BaAlSn3 (Cmcm) by r2SCAN meta-GGA => ρλ product along the least favorable axis 135 ×10⁻¹⁶ Ω m²
CsMgScSe3 (P21/m) by r²SCAN+rVV10 => m_e* 1.10 m_e
Ta2Se (P4/nmm) by r²SCAN+rVV10 => elastic constant C11 247 GPa, elastic constant C12 132 GPa, elastic constant C13 33.5 GPa, elastic constant C33 75.7 GPa, elastic constant C44 27.1 GPa, elastic constant C66 103 GPa
TlHgScCl6 (P-31c) by r²SCAN+rVV10 => Tl 6s electron count per atom (filled states) 2.0, centroid of the occupied Tl 6s PDOS (E_VBM = 0) -2.77 eV, Tl 6p electron count per atom (filled states) 0.7, Hg 5d electron count per atom (filled states) 10, centroid of the occupied Hg 5d PDOS (E_VBM = 0) -5.52 eV, Sc 3d electron count per atom (filled states) 1.5
SrSnGeO5 (C2/c), at 600 K by r2SCAN meta-GGA => 50% thermal conductivity accumulation frequency at 100 nm grain size 88 cm-1, 90% thermal conductivity accumulation frequency at 100 nm grain size 329 cm-1
Sc6BiSe3(010) surface (P21/m), 7.7 Å thin film by BEEF-vdW (remark: doubtful: it includes the strain energy of another functional's geometry) => E_surf 0.88 J m-2
Tl2MnSiTe4 (I-42m) by DFT-LDA => computed E_g 0.48 eV
AgFeF4 (Pmna) by HSE06 hybrid DFT => ion-clamped dielectric constant 2.76, refractive index 1.66, birefringence Δn 0.073, normal-incidence reflectance below the band gap 0.062, α_el 7.16 Å³ per formula unit
CrRu (Pmma) by r2SCAN meta-GGA => largest atomic magnetic moment 2.38 μB, spontaneous magnetization 0.00 T, Fermi-level spin polarization magnitude 0.00 %, energy advantage of parallel spin alignment over the best alternative arrangement -28 meV per magnetic atom
GaSb(110) (F-43m) on MgAl2C2(0001) (P-3m1) by r²SCAN+rVV10 with HSE06 band edges => valence band lineup (GaSb measured from MgAl2C2) 0.917 eV, conduction band lineup (GaSb measured from MgAl2C2) -0.995 eV
YSc2Ag (Pnma) by r2SCAN meta-GGA => NN Sc–Ag separation 2.79 Å, NN Y–Ag separation 2.93 Å
AgZn4 (Immm) by r2SCAN meta-GGA => energy width ΔE of the hyperbolic window 0.00 eV, ⟨ε_2^inter⟩ (800–2500 nm) 52
Mg2CdZnSeS3 (Cm) by vdW-DF3-opt1 => volume per atom 23.1 A^3/atom
RuRhCo (P3m1), neutral Ru-on-Co antisite defect, supercell size: 27 atoms by HSE06 hybrid DFT => electronic density of states near the Fermi level (within about 0.4 eV) 0.724 states/eV per atom, spin polarization near E_F -7.62 %, largest single-site spin moment (m_max) 2.225 μB
Sr4Ta2O9 (P63/m), Ta-site Ti by HSE06 hybrid DFT => transition level ε(−/+) measured from the VBM 1.40 eV, transition level ε(−/+) measured down from the CBM 4.49 eV, transition level ε(2−/−) measured from the VBM 5.22 eV, transition level ε(2−/−) measured down from the CBM 0.67 eV
Pb3SnS4 (R-3m), biaxial ε_∥ = -1.2%, (0001) plane by HISS => computed E_g (direct) 0.569 eV, strain energy 2.182 meV atom⁻¹, direction-averaged in-plane stress σ_ip (positive for tension) -1.140 GPa